BeSe2 [Pnnm] was studied in GFN1-xTB (tight binding), where its unit cell volume (Z = 2) equals 102.9 Å³.
Within DFT (PBEsol), Ag2MgSiTeSe3 [No. 1] is found to have a unit cell volume (8 atoms) of 206.3 Å³.
WNi4 [I4/m] was studied in MEAM (force field), where its unit cell volume (10 atoms) equals 116.6 Å³.
Within PET-OMat-S (machine-learned potential), Hg3PbTe4 [No. 38] is found to have a cell volume V (16 atoms) of 638.9 Å³ and a volume per atom of 39.93 Å³.
Within DFT (PBEsol), PbZrO3 [P4mm] is found to have a volume of the unit cell (5 atoms) of 72.11 Å³.
Ag6ClF2 [P-3m1] was studied in r2SCAN+rVV10, where its volume of the conventional unit cell equals 143.7 Å³ and its number of atoms in the cell equals 9.
Within WC, AgTcF6 [No. 148] is found to have a volume of the conventional unit cell (hexagonal axes, 24 atoms) of 347.8 Å³ and a volume per atom of 14.49 Å³.
Within DFT (r2SCAN), CdB4Ge [No. 47] is found to have a unit cell volume (6 atoms) of 64.57 Å³.
rocksalt SnSb was studied in PET-OMat-S (machine-learned potential), where its unit cell volume (8 atoms) equals 236.0 Å³.
Sc3ZrN4 [No. 221] was studied in LAK, where its volume of the conventional unit cell (8 atoms) equals 94.69 Å³.
Within optB88-vdW, ZnHgPb6Te8 [No. 10] is found to have a unit-cell volume of 571.8 Å³ and a number of atoms in the cell of 16.
Within revTPSS, FeCo2Si [No. 225] is found to have a cell volume of 171.5 Å³ and a number of atoms in the cell of 16.